Within DFT (r2SCAN), a neutral strontium vacancy in beta-SrGe(PO4)2 (Sr-rich) is found to have a formation energy of 12.0 eV.